Calculated properties

Calculations on Mn<sub>3</sub>Al<sub>5</sub> (I4/mmm) with r2SCAN yield a ΔH<sub>f</sub> of -0.3 eV/atom.
With r2SCAN and HSE06, we obtain for BaAg(SeO<sub>4</sub>)<sub>2</sub> (P-1) a static ε<sub>r</sub> of 9.
With r2SCAN, we obtain for Nb<sub>2</sub>MoWO<sub>10</sub> (P-4m2) a volume of 14 Å^3/atom.
With Boltzmann equation in r2SCAN, we obtain for MgCd2ZnTe4 (I-4) a fraction of the phonon thermal conductivity carried by interband tunneling at 300 K (r2SCAN BTE) of 1.38 %, an anisotropy factor κ<sub>lat</sub>(max)/κ<sub>lat</sub>(min) at T = 300 K from the BTE with the r2SCAN meta-GGA of 1.06, a minimum principal component of κ<sub>ph</sub>(300 K) from the BTE at the r²SCAN level of 4.83 W m⁻¹ K⁻¹, a mean ratio of phonon line width to phonon frequency at 300 K (DFT-BTE, r2SCAN) of 1.33 % and a mean phonon thermal conductivity at 300 K calculated with the r2SCAN functional of 5 W m⁻¹ K⁻¹.
With HSE06, we obtain for Rb<sub>2</sub>KCu<sub>2</sub>Br<sub>7</sub> (I4/mmm) a calculated band gap E<sub>g</sub> of 0.0 eV.
Calculations on Sc<sub>4</sub>RuPd<sub>3</sub> (P4/mmm) with r2SCAN yield a plasma frequency ω<sub>p</sub> of 5.5 eV, a root mean square electron velocity on the Fermi surface of 0.66 ×10⁶ m/s, a Fermi-level density of states g(E<sub>F</sub>) summed over spin of 0.45 per eV per atom, an electron–phonon coupling constant λ of 0.22, a transport electron-phonon coupling constant of 0.27 and a phonon energy at 50% of the integrated transport EPC strength λ<sub>tr</sub> of 10 meV.
With HSE06, we obtain for Sc<sub>2</sub>Co<sub>2</sub>Sn (C2/c) a calculated band gap E<sub>g</sub> of 0.0 eV.
With HSE06+BSE, we obtain for Al<sub>4</sub>SiO<sub>8</sub> (C2/m) (-3.6% isotropic strain within the (001) plane) a binding energy of the lowest zero-momentum exciton of 0.686 eV and an index of refraction at 589 nm (excitons included) of 1.734. In experiments on unstrained Al4SiO8 (2:1 mullite, Pbam), the refractive index is 1.66 (approximate average index).
Calculations on MgZn<sub>4</sub>Se<sub>3</sub>Te<sub>2</sub> (R3m) (+2% isotropic strain within the (0001) plane) with PBEsol yield a softest optical mode frequency at q = 0 (negative if unstable) of 26.89 cm-1.
With PBEsol, we obtain for LaAgO<sub>2</sub> (P6<sub>3</sub>/mmc) (remark: doubtful: two programs disagree under PBEsol) an average κ<sub>L</sub> at 300 K of 8.972 W m⁻¹ K⁻¹, a basal-plane (⊥ c) lattice thermal conductivity at T = 300 K of 8.450 W m⁻¹ K⁻¹, a lattice thermal conductivity κ<sub>L</sub> along c at 300 K of 10.02 W m⁻¹ K⁻¹ and an isotopically pure lattice thermal conductivity κ<sub>pure</sub> at 300 K, averaged over x, y and z of 9.029 W m⁻¹ K⁻¹.
With r2SCAN, we obtain for Al<sub>6</sub>Si<sub>5</sub> (R-3c) (-2.4% isotropic strain within the (0001) plane) an E<sub>strain</sub> of 12.18 meV atom⁻¹ and an average in-plane stress (σ<sub>xx</sub> + σ<sub>yy</sub>)/2 (tensile > 0) of -4.319 GPa.
With PET-MAD-S 1.6 (machine-learned potential), we obtain for Y3Pd2Al7 (R-3m) an elastic stiffness c44 of 63.81 GPa, a ν<sub>H</sub> of 0.212, a longitudinal wave velocity of the polycrystalline aggregate of 5.842 km/s, a transverse sound velocity v<sub>t</sub> of the polycrystalline aggregate of 3.533 km/s and a Debye temperature from elastic constants of 437.2 K.
With r2SCAN, we obtain for Th<sub>2</sub>Ga (I4/mcm) an average Bader charge of Th of 0.60 e and an average Bader charge of Ga of -1.20 e.
With r2SCAN, we obtain for KLi<sub>2</sub>As (Pmmn) a r2SCAN E<sub>g</sub> w/o SOC of 1.20 eV.
With r2SCAN+rVV10, we obtain for P<sub>2</sub>S<sub>3</sub> (Pmn2<sub>1</sub>) a stiffness matrix element C<sub>44</sub> of 4.5 GPa, a stiffness matrix element C<sub>55</sub> of 27.2 GPa and a stiffness matrix element C<sub>66</sub> of 0.6 GPa.
Calculations on LaBi<sub>5</sub>O<sub>9</sub> (Cm) with HSE06 yield an electronic contribution to the dielectric constant of 5.66, a RI of 2.38, a birefringence Δn of 0.069, a normal-incidence reflectance below the band gap of 0.167 and an electronic polarizability α<sub>e</sub> of 35.8 Å³ per formula unit.
With r2SCAN, we obtain for orthorhombic YF3 (Pnma) a Fröhlich effective mass for holes of 10 m0 and an electron Fröhlich mass of 3.6 m0.
Calculations on LiScPtSn (F-43m) with HSE06 yield a calculated lowest direct band-gap energy E<sub>dir</sub> of 1.760 eV.
Calculations on MgAl<sub>2</sub>SnO<sub>6</sub> (P-3m1) (at 3 GPa) with HSE06+D3 yield a cell length a of 3.063 Å, a lattice parameter c of 13.20 Å, a crystallographic density D<sub>x</sub> of 4.535 g/cm³, an average nearest-neighbor distance of 1.864 Å, a min. Mg–1NN distance of 2.077 Å and a maximum first-shell bond length around magnesium of 2.077 Å.
With r2SCAN, we obtain for La<sub>3</sub>Cu<sub>3</sub>Ga (Cmcm) a bulk modulus B<sub>0</sub> of 61 GPa.
With r2SCAN, we obtain for Hf<sub>2</sub>IrPd (Fm-3m) a reflectance at 450 nm of 24 %, a reflectance at 550 nm of 48 %, a reflectance at 633 nm of 66 % and a reflectance at 650 nm of 68 %.
Calculations on Cu<sub>3</sub>NbTe<sub>2</sub>Se<sub>2</sub> (Cmm2) with r2SCAN yield a n (E ∥ a) of 2.968, a n<sub>b</sub> of 2.836 and a refractive index n<sub>c</sub> (E ∥ c) of 2.849.
Calculations on CsRb2Ge2I7 (C2/m) with r2SCAN+rVV10 yield a ΔH<sub>f</sub> of -1.0 eV/atom.
With r2SCAN+U, we obtain for MgFe<sub>2</sub>Cr<sub>3</sub>O<sub>8</sub> (Cm) a maximum spin moment within an atomic sphere of 3.99 μB.
Calculations on LiMn3O6 (C2/m) with PBEsol+DMFT yield a long-time d-shell moment in the paramagnet (maximum over sites) of 3.875 μB and a largest equal-time local magnetic moment of any d shell of 3.970 μB.
Calculations on InAs0.0625Sb0.9375/Cd0.9375Mg0.0625Te on InSb(110) with HSE06 + spin-orbit coupling (remark: a layer has next to no gap; this method failed a lab check: barrier for electrons) yield a ΔE<sub>c</sub> (Cd<sub>0.9375</sub>Mg<sub>0.0625</sub>Te relative to InAs<sub>0.0625</sub>Sb<sub>0.9375</sub>) of 0.659 eV.
Calculations on Ag<sub>C</sub> in cubic diamond (C) with r2SCAN with HSE06 band edges yield an ε(-1/-2) − E<sub>v</sub> of 4.54 eV and an E<sub>c</sub> − ε(-1/-2) of 0.76 eV.
Calculations on the monolayer α-In<sub>2</sub>Se<sub>3</sub> (tetrahedral In down)/Sb (0001) interface with r2SCAN+rVV10 with HSE06 band edges (remark: this method failed a lab check: a barrier's change between two contacts, against spectra) yield a φ<sub>Bn</sub> of 0.205 eV and a φ<sub>Bp</sub> of 1.332 eV.
With r2SCAN, we obtain for Li<sub>Si</sub> in cubic BaSi<sub>2</sub> (substituted fraction x = 1/32) a cell length a of 6.750 Å, an average of the 3 shortest interatomic distances from the doping site of 2.545 Å and a relative variation of the volume per atom of 0.587 %.
Calculations on TaW<sub>4</sub>Mo<sub>3</sub> (Pmmm) with r2SCAN yield a Ta 5d electron count per atom (filled states) of 4.0, a tantalum 5d band centre (filled states only, Fermi level at zero) of -2.68 eV, a W 5d electron count per atom (filled states) of 4.9, a tungsten 5d band centre (filled states only, Fermi level at zero) of -2.87 eV, a Mo 4d electron count per atom (filled states) of 5.2 and a molybdenum 4d band centre (filled states only, Fermi level at zero) of -2.97 eV.
Calculations on RbLi2BiI6 (R-3) with r2SCAN+rVV10 yield an average Bader charge of Rb of 0.84 e, an average Bader charge of Li of 0.91 e, an average Bader charge of Bi of 1.22 e and an average Bader charge of I of -0.65 e.
Calculations on the (0001) surface of Y2Mg17 (R-3m) (ending in Mg over 3 Mg) with r2SCAN yield a work function Φ of 3.9 eV.